Computed values

- Ta2TiC3 (Immm): r2SCAN unit cell volume (12 atoms) 129.6 Å³, volume per atom 10.80 Å³
- AgYOTe (P4/nmm): r2SCAN unit cell volume 163.4 Å³, number of formula units Z 2, volume per atom 20.42 Å³
- C3H2F6O4S2 (P21): MACE-MPA-0+D3(BJ) (machine-learned potential) unit cell volume (Z = 2) 461.9 Å³
- AsI3 (R-3): MACE-MPA-0+D3(BJ) (machine-learned potential) unit cell volume (hexagonal axes) 854.4 Å³, number of atoms in the cell 24, volume per atom 35.60 Å³
- ZnAu2Ga (P63/mmc): r2SCAN unit cell volume 139.5 Å³, number of atoms in the cell 8
- CaPd4Si2 (P42/mnm): r2SCAN cell volume 228.6 Å³, number of formula units Z 2
- hexagonal CdS: r2SCAN unit cell volume (Z = 2) 101.6 Å³, volume per atom 25.40 Å³
- Nb2TaC3 (P-3m1): PET-MAD-S 1.6 (machine-learned potential) cell volume 67.63 Å³, number of atoms in the cell 6
- Fe2K3Br2Cl7 (C2/m): r²SCAN+U+rVV10 cell volume (28 atoms) 721.0 Å³, volume per atom 25.75 Å³
- Sn2MnK2O6 (C2221): PBE+U unit cell volume 865.0 Å³, number of formula units Z 4
- columbite Nb2CoO6: BLYP unit cell volume (36 atoms) 430.2 Å³
- ZnCN2 (R-3m): LAK volume of the conventional unit cell (hexagonal axes) 131.5 Å³, number of atoms in the cell 12, volume per atom 10.96 Å³
- WRh3 (P63/mmc): r2SCAN volume of the unit cell (Z = 2) 112.3 Å³
- AgPdO2 (Pmna): rev-vdW-DF2+U unit cell volume (8 atoms) 108.7 Å³
- InBAl3N5 (R3m): PET-MAD-S 1.6 (machine-learned potential) volume of the conventional unit cell (hexagonal axes) 314.9 Å³, number of atoms in the cell 30
- Mn12F23 (Pmm2): r²SCAN+U+rVV10 cell volume V (Z = 1) 463.4 Å³